crystal, space group, case, method, remark, result
RbCd4P3, R-3m, -, HSE, -, calculated Eg (direct) 0.60 eV; bandgap calculated with spin–orbit coupling (SOC) 0.57 eV; calculated minimum direct band gap with spin-orbit coupling 0.57 eV
monoclinic ZrO2, P21/c, Mg on Zr's site next to Mg on Zr's site, r²SCAN, the host may rearrange around Mg_Zr–Mg_Zr(0); the host may rearrange around Mg_Zr–Mg_Zr(-1), (0/−1) charge transition level above the VBM 0.92 eV
MnPt2Zn8, Immm, -, r²SCAN, not the ground state, DOS within ~0.4 eV of EF 0.310 states/eV per atom; spin polarisation near the Fermi level -10.11 %; maximum local spin moment 3.784 μ_B
CaIrGe2, Cmcm, -, BEEF-vdW, -, density ρ 7.95 g cm⁻³; formation energy with respect to competing phases 36 meV per atom; electronic density of states at the Fermi level N(EF) 0.47 per eV per atom
HfPtCuSi2, I-4m2, -, r²SCAN, -, E_f -0.67 eV atom⁻¹
Lu2Ti2O7, P21, -, r²SCAN, signs depend on the cell's orientation, d34 coefficient -2.3 pC/N; d36 coefficient 1.9 pC/N
Mg3Al2N4, C2/c, -, r²SCANh, -, total (electronic + ionic) dielectric constant 14.7
zircon-type scandium phosphate, I4_1/amd, point defect Li(i), r²SCAN with HSE06 band edges, further charges may be stable, "zero-phonon line for hole capture in charge state 0 5.44 eV; lattice reorganization energy λ (h⁺ capture, initial q = 0) 0.87 eV; ⟨ħω⟩ (h⁺ capture, initial q = 0) 96 meV; HR factor S, lower limit (h⁺ capture, charge state 0) 9.1; classical barrier for nonradiative hole capture in charge state 0 5.97 eV; emission maximum assuming radiative hole capture by a center of charge 0 4.57 eV"
LiZnN, F-43m, holes, HSE06+SOC, -, "Seebeck coefficient (1e+18 cm⁻³ doping, 900 K) 750 μV/K; Seebeck coefficient (1e+19 cm⁻³ doping, 900 K) 552 μV/K; Seebeck coefficient (1e+20 cm⁻³ doping, 900 K) 355 μV/K; Seebeck coefficient (1e+21 cm⁻³ doping, 900 K) 170 μV/K"
LaAu2Al2, P4/nmm, -, r²SCAN, -, G 42.1 GPa; Young's modulus 111 GPa; lateral contraction ratio ν 0.32; density ρ 9.37 g cm⁻³; bulk modulus 103 GPa; universal anisotropic index 0.36
CaTaO2N (calcium tantalum oxynitride), Pmc2_1, -, HSE, -, high-frequency dielectric constant 5.62; RI 2.37; refractive index anisotropy (Δn) 0.382; below-gap reflectance 0.165; electronic polarizability 8.88 Å³ per formula unit
SnVF4, C2/c, -, r²SCAN+U, -, V-site μ_spin magnitude (incl. SOC) 2.25 μ_B
Gd5Tc2O12, C2/m, -, r²SCAN, -, convex hull distance ΔE_hull 0.0 meV per atom; cohesive energy per atom 6.60 eV atom⁻¹; density ρ 7.58 g cm⁻³
RbLiZnS2, C2/c, -, GGA-PBEsol, -, lowest zone-center optical phonon frequency (negative if imaginary) 41.62 cm-1; mean electronic dielectric constant ε∞ 4.457; static refractive index n(0) averaged over directions 2.111
BaYFe4O7, P2_1, -, r²SCAN+U, -, stiffness coefficient c44 44.0 GPa; stiffness coefficient c55 33.8 GPa; stiffness coefficient c66 45.8 GPa; stiffness coefficient c15 -7.0 GPa; stiffness coefficient c25 -1.5 GPa; stiffness coefficient c35 2.8 GPa
Y2Co2In, Immm, -, r²SCAN, -, mean Bader charge on yttrium atoms 1.53 e; mean Bader charge on cobalt atoms -1.09 e; mean Bader charge on indium atoms -0.88 e